According to rev-vdW-DF2, Pb4Ge3Sn (No. 160) has a lowest optical phonon frequency at Γ (imaginary shown as negative) of 15.66 cm⁻¹. At the DFT-r2SCAN level, ZnIrY2 (No. 11) shows a computed bandgap energy of 0.00 eV. According to DFT-r2SCAN, Mo4Nb3Ti (No. 47) has a CIELAB lightness L* of 79, an a* value of 2, a CIELAB yellow-blue coordinate b* of 0.00 and a colour coordinate C* (CIELAB) of 2. At the PBE0 level, Zn2Hg2SeTe3 (No. 115) shows a computed direct band gap of 1.225 eV. At the DFT-r2SCAN level, Ca4SrO5 (No. 12) (evaluated at temperature T = 300 K) shows an intragranular κ_lat along the a axis (grain size 100 nm) of 4.9 W/m-K, a b-axis lattice thermal conductivity of a single 100 nm grain of 6.8 W/m-K and a lattice thermal conductivity along the c axis within a single 100 nm grain of 4.2 W/m-K. At the DFT-r2SCAN level, Ga2Sr5Ge (No. 140) shows an unscreened plasma frequency of 1.74 eV, an rms Fermi velocity ⟨v_F²⟩^(1/2) of 2.84 ×10⁵ m/s, a ρ·λ of 53.4 ×10⁻¹⁶ Ω m², a minimum plasma frequency of 1.05 eV, a maximum plasma frequency of 2.00 eV and a product of resistivity and electron mean free path along the most favourable axis of 41.9 ×10⁻¹⁶ Ω m². According to PET-OMat-S (machine-learned potential), Cd4Y (No. 51) has an atomic volume of 23.9 A^3/atom. According to DFT-HSE06, beta-CrAsO4 has a computed minimum direct band gap of 4.33 eV. According to SevenNet-0+D3(BJ) (machine-learned potential), Hf2GeS4Se2 (No. 8) has a lowest optical phonon frequency at Γ (imaginary shown as negative) of 52.81 cm⁻¹. At the DFT-r2SCAN level, NiV3Ta2 (No. 166) shows a compression modulus of 217 GPa. At the DFT-r2SCAN level, Ir3Co2 (No. 166) (remark: metallic, and in good metals electrons carry most of the heat) shows a Pugh ratio (K/G) of 1.71, a longitudinal sound velocity of 5.50 km/s, a speed of sound (transverse waves) of 3.16 km/s, a Debye sound velocity v_D of 3.50 km/s, a Debye characteristic temperature of 443 K and a minimum lattice contribution to the thermal conductivity of 1.2 W/m-K. According to DFT-r2SCAN, PuPbO5 (No. 15) has a magnetic moment of 0.00 μ_B/atom. At the DFT-r2SCAN level, Zn2Au2Ba (No. 129) shows an electric field gradient V_zz at Ba of -1.89 ×10²¹ V/m², an asymmetry parameter of the electric field gradient at Ba of 0.00, a magnitude of e²qQ/h at the Ba site of 10.8 MHz and a maximum barium nuclear quadrupole resonance (NQR) frequency of 5.38 MHz. According to r²SCAN with HSE06 band edges, hydrogen at an interstitial site in Sr2CN2Cl2 (No. 12) (defect formation energy minimized over growth conditions) has a formation energy with the Fermi level at midgap of 1.88 eV. According to r²SCAN+U+rVV10, MoC4O4F6 (P-1) has an energy above the convex hull of 277 meV per atom and a volumetric mass density of 2.82 g/cm³. At the HSE06+SOC level, the germanium/ZnS0.125Se0.8125Te0.0625 heterojunction grown on Ge(110) shows a valence band offset ΔE_v (positive if lower in ZnS0.125Se0.8125Te0.0625) of 1.45 eV, a computed bandgap of Ge of 0.716 eV and a computed bandgap of ZnS0.125Se0.8125Te0.0625 of 2.20 eV.